compound & space group & case & method & result \\
\hline
Cr1 Fe1 Ta2 & Pm-3m, no. 221 & - & MACE-MPA-0 (machine-learned potential) & Voigt–Reuss–Hill shear modulus 107.7 GPa; aggregate Young's modulus Y (VRH) 282.1 GPa; maximum zone-centre phonon frequency ω_max of the modelled cell 301.0 cm-1; energy relative to the Fm-3m ordering -9.409 meV atom⁻¹; νH 0.310; longitudinal sound velocity vl (polycrystalline) 5.404 km s⁻¹ \\
YSc2Rh3Ni3In3 & Imm2 & - & SevenNet-l3i5 (machine-learned potential) & Voigt–Reuss–Hill shear modulus 32.20 GPa; aggregate Young's modulus Y (VRH) 88.77 GPa; maximum zone-centre phonon frequency ω_max of the modelled cell 199.9 cm-1; νH 0.379; longitudinal sound velocity vl (polycrystalline) 4.462 km s⁻¹; S-wave velocity of the polycrystalline material 1.973 km s⁻¹ \\
Pt4 S5 Se5 Zr1 & Cm, no. 8 & - & rVV10 & Voigt–Reuss–Hill shear modulus 24.24 GPa; aggregate Young's modulus Y (VRH) 61.39 GPa; νH 0.266 \\
In2 P2 Sr1 & R-3m, no. 166 & - & PET-OMat-S+D3(BJ) (machine-learned potential) & Voigt–Reuss–Hill shear modulus 26.48 GPa; aggregate Young's modulus Y (VRH) 68.43 GPa; elastic modulus C11 105.1 GPa; elastic modulus C12 25.10 GPa; elastic modulus C13 33.82 GPa; elastic modulus C33 98.42 GPa \\
In7 N1 P6 & R3m, no. 160 & - & SevenNet-l3i5 (machine-learned potential) & Voigt–Reuss–Hill shear modulus 33.14 GPa; aggregate Young's modulus Y (VRH) 84.57 GPa; elastic modulus C11 107.8 GPa; elastic modulus C12 40.31 GPa; elastic modulus C13 37.32 GPa; elastic modulus C33 120.4 GPa \\
Ru1 V5 & Cmmm, no. 65 & - & PET-MAD-S 1.6 (machine-learned potential) & Voigt–Reuss–Hill shear modulus 57.50 GPa; aggregate Young's modulus Y (VRH) 153.8 GPa; νH 0.337; longitudinal sound velocity vl (polycrystalline) 5.608 km s⁻¹; S-wave velocity of the polycrystalline material 2.779 km s⁻¹; θD from elastic constants 392.7 K \\
Cu2 Mg1 Pd3 & P-3m1, no. 164 & - & PET-OMAD-S (machine-learned potential) & Voigt–Reuss–Hill shear modulus 45.71 GPa; aggregate Young's modulus Y (VRH) 124.0 GPa; elastic modulus C11 245.4 GPa; elastic modulus C12 108.8 GPa; elastic modulus C13 81.13 GPa; elastic modulus C33 264.8 GPa \\
Cl6 Ni1 Ra1 & R-3m, no. 166 & on the lattice of RaPdCl6 & PET-MAD-S 1.6 (machine-learned potential) & Voigt–Reuss–Hill shear modulus 10.74 GPa; aggregate Young's modulus Y (VRH) 27.03 GPa; elastic modulus C11 22.85 GPa; elastic modulus C12 8.13 GPa; elastic modulus C13 15.59 GPa; elastic modulus C33 72.23 GPa \\
Al1 Ga3 In4 P8 & P-4m2, no. 115 & - & PET-OMat-S (machine-learned potential) & Voigt–Reuss–Hill shear modulus 37.38 GPa; aggregate Young's modulus Y (VRH) 94.81 GPa; elastic modulus C11 125.2 GPa; elastic modulus C12 28.23 GPa; elastic modulus C13 50.79 GPa; elastic modulus C33 103.2 GPa \\
Cu1 Ni2 Zr1 & I-4m2, no. 119 & - & SevenNet-l3i5 (machine-learned potential) & Voigt–Reuss–Hill shear modulus 44.77 GPa; aggregate Young's modulus Y (VRH) 123.2 GPa; elastic modulus C11 194.8 GPa; elastic modulus C12 145.6 GPa; elastic modulus C13 144.7 GPa; elastic modulus C33 234.3 GPa \\
Cd1 Ge1 In2 N4 & I-42m, no. 121 & - & PBEsol & Voigt–Reuss–Hill shear modulus 61.09 GPa; aggregate Young's modulus Y (VRH) 160.9 GPa; elastic modulus C11 202.4 GPa; elastic modulus C12 120.2 GPa; elastic modulus C13 124.8 GPa; elastic modulus C33 176.0 GPa \\
B1 Co1 Mg1 Pt2 & P4/mmm, no. 123 & on the lattice of MgCoNi2B & PET-OMat-S (machine-learned potential) & Voigt–Reuss–Hill shear modulus 135.9 GPa; aggregate Young's modulus Y (VRH) 364.3 GPa; elastic modulus C11 821.1 GPa; elastic modulus C12 278.2 GPa; elastic modulus C13 219.0 GPa; elastic modulus C33 478.6 GPa \\
Cd4SSeTe2 & P3m1 & - & MACE-MPA-0 (machine-learned potential) & Voigt–Reuss–Hill shear modulus 13.00 GPa; aggregate Young's modulus Y (VRH) 35.02 GPa; elastic modulus C11 56.33 GPa; elastic modulus C12 31.50 GPa; elastic modulus C13 24.94 GPa; elastic modulus C33 67.02 GPa \\
ScTiCo4Ga6 & Amm2 & - & r2SCAN & Voigt–Reuss–Hill shear modulus 41.64 GPa; aggregate Young's modulus Y (VRH) 112.9 GPa; ΔH_mix relative to ScCo2Ga3 (Cmcm) and TiCo2Ga3 (Cmcm) 10.45 meV atom⁻¹; νH 0.355; longitudinal sound velocity vl (polycrystalline) 5.043 km s⁻¹; S-wave velocity of the polycrystalline material 2.388 km s⁻¹ \\
Cu5 Ni2 Rh1 & C2/m, no. 12 & - & MACE-MPA-0 (machine-learned potential) & Voigt–Reuss–Hill shear modulus 59.75 GPa; aggregate Young's modulus Y (VRH) 158.7 GPa; νH 0.328; longitudinal sound velocity vl (polycrystalline) 5.018 km s⁻¹; S-wave velocity of the polycrystalline material 2.539 km s⁻¹; θD from elastic constants 369.6 K \\
As4 Zr5 & P6_3/mcm, no. 193 & - & PET-MAD-S 1.6 (machine-learned potential) & Voigt–Reuss–Hill shear modulus 61.43 GPa; aggregate Young's modulus Y (VRH) 157.9 GPa; elastic modulus C11 230.0 GPa; elastic modulus C12 73.25 GPa; elastic modulus C13 88.20 GPa; elastic modulus C33 157.9 GPa \\
SrPd2P4 & I4/mmm & - & PET-OMat-S (machine-learned potential) & Voigt–Reuss–Hill shear modulus 36.59 GPa; aggregate Young's modulus Y (VRH) 97.05 GPa; elastic modulus C11 159.2 GPa; elastic modulus C12 49.78 GPa; elastic modulus C13 70.80 GPa; elastic modulus C33 136.3 GPa \\
S2 Sc1 Sr1 & Imma, no. 74 & C2/m order & PET-OMat-S (machine-learned potential) & Voigt–Reuss–Hill shear modulus 42.18 GPa; aggregate Young's modulus Y (VRH) 104.6 GPa; maximum zone-centre phonon frequency ω_max of the modelled cell 315.4 cm-1; energy relative to the R-3m ordering 72.50 meV atom⁻¹; νH 0.240; longitudinal sound velocity vl (polycrystalline) 5.799 km s⁻¹ \\
Ag1 Ga1 Hg1 S2 Se2 Zn1 & Cm, no. 8 & - & r2SCAN & Voigt–Reuss–Hill shear modulus 18.56 GPa; aggregate Young's modulus Y (VRH) 50.20 GPa; maximum zone-centre phonon frequency ω_max of the modelled cell 367.2 cm-1; νH 0.352; longitudinal sound velocity vl (polycrystalline) 3.743 km s⁻¹; S-wave velocity of the polycrystalline material 1.788 km s⁻¹ \\
C2 Cs1 Pd1 Rb1 & P3m1, no. 156 & - & MACE-MPA-0 (machine-learned potential) & Voigt–Reuss–Hill shear modulus 11.82 GPa; aggregate Young's modulus Y (VRH) 31.64 GPa; elastic modulus C11 31.56 GPa; elastic modulus C12 18.31 GPa; elastic modulus C13 9.46 GPa; elastic modulus C33 233.2 GPa \\
I1 La2 Zn2 & P-6m2, no. 187 & - & MACE-MPA-0 (machine-learned potential) & Voigt–Reuss–Hill shear modulus 21.08 GPa; aggregate Young's modulus Y (VRH) 54.06 GPa; elastic modulus C11 68.18 GPa; elastic modulus C12 25.65 GPa; elastic modulus C13 30.47 GPa; elastic modulus C33 62.95 GPa \\
Ca2 O6 Sc1 W1 & C2/m, no. 12 & - & SevenNet-l3i5 (machine-learned potential) & Voigt–Reuss–Hill shear modulus 61.51 GPa; aggregate Young's modulus Y (VRH) 161.5 GPa; νH 0.313; longitudinal sound velocity vl (polycrystalline) 6.519 km s⁻¹; S-wave velocity of the polycrystalline material 3.404 km s⁻¹; θD from elastic constants 486.4 K \\
Ba2 Ca1 O8 V2 & R-3m, no. 166 & - & PBEsol & Voigt–Reuss–Hill shear modulus 30.33 GPa; aggregate Young's modulus Y (VRH) 81.22 GPa; elastic modulus C11 115.9 GPa; elastic modulus C12 52.15 GPa; elastic modulus C13 65.12 GPa \\
Al1 In1 N4 Sc2 & P3m1, no. 156 & - & PET-OMAD-S (machine-learned potential) & Voigt–Reuss–Hill shear modulus 46.43 GPa; aggregate Young's modulus Y (VRH) 125.9 GPa; elastic modulus C11 226.3 GPa; elastic modulus C12 117.0 GPa; elastic modulus C13 121.2 GPa; elastic modulus C33 158.5 GPa \\
ordered Ta0.5Nb2.5Te4 & Pm, no. 6 & - & PET-OMat-S (machine-learned potential) & Voigt–Reuss–Hill shear modulus 33.44 GPa; aggregate Young's modulus Y (VRH) 84.31 GPa; maximum zone-centre phonon frequency ω_max of the modelled cell 239.7 cm-1; ΔH_mix relative to Nb3Te4 (P63/m) and Ta3Te4 (P63/m) 0.143 meV atom⁻¹; νH 0.261; longitudinal sound velocity vl (polycrystalline) 3.728 km s⁻¹ \\
ordered W0.5Mo0.5Co & Cmmm, no. 65 & - & MACE-MPA-0 (machine-learned potential) & Voigt–Reuss–Hill shear modulus 102.5 GPa; aggregate Young's modulus Y (VRH) 273.9 GPa; νH 0.336; longitudinal sound velocity vl (polycrystalline) 5.724 km s⁻¹; S-wave velocity of the polycrystalline material 2.843 km s⁻¹; θD from elastic constants 403.8 K \\
C5 Si2 Ti1 W2 & P3m1, no. 156 & - & PET-MAD-S 1.6 (machine-learned potential) & Voigt–Reuss–Hill shear modulus 87.31 GPa; aggregate Young's modulus Y (VRH) 229.3 GPa; elastic modulus C11 313.6 GPa; elastic modulus C12 107.4 GPa; elastic modulus C13 151.2 GPa; elastic modulus C33 433.7 GPa \\
Ca1 Ga2 Ge1 O6 & R-3, no. 148 & - & PBEsol & Voigt–Reuss–Hill shear modulus 64.92 GPa; aggregate Young's modulus Y (VRH) 165.3 GPa; elastic modulus C11 306.6 GPa; elastic modulus C12 107.2 GPa; elastic modulus C13 46.11 GPa \\
VWGe & P-62m & - & PET-OMAD-S (machine-learned potential) & Voigt–Reuss–Hill shear modulus 73.50 GPa; aggregate Young's modulus Y (VRH) 198.0 GPa; elastic modulus C11 343.4 GPa; elastic modulus C12 200.6 GPa; elastic modulus C13 156.5 GPa; elastic modulus C33 261.7 GPa \\
Fe3 In2 Ti1 & P4/mmm, no. 123 & - & PET-OMat-S (machine-learned potential) & Voigt–Reuss–Hill shear modulus 46.17 GPa; aggregate Young's modulus Y (VRH) 115.1 GPa; elastic modulus C11 123.3 GPa; elastic modulus C12 52.77 GPa; elastic modulus C13 59.66 GPa; elastic modulus C33 94.44 GPa \\
Fe4 Nb1 P4 Zr3 & Pm, no. 6 & - & MACE-MPA-0 (machine-learned potential) & Voigt–Reuss–Hill shear modulus 104.8 GPa; aggregate Young's modulus Y (VRH) 270.5 GPa; maximum zone-centre phonon frequency ω_max of the modelled cell 388.4 cm-1; ΔH_mix relative to ZrFeP (Pnma) and NbFeP (Pnma) 5.362 meV atom⁻¹; νH 0.291; longitudinal sound velocity vl (polycrystalline) 7.009 km s⁻¹ \\
Au5 Fe3 & Cmmm, no. 65 & - & PET-OMat-S (machine-learned potential) & Voigt–Reuss–Hill shear modulus 29.20 GPa; aggregate Young's modulus Y (VRH) 81.45 GPa; νH 0.395; longitudinal sound velocity vl (polycrystalline) 3.355 km s⁻¹; S-wave velocity of the polycrystalline material 1.398 km s⁻¹; θD from elastic constants 186.8 K \\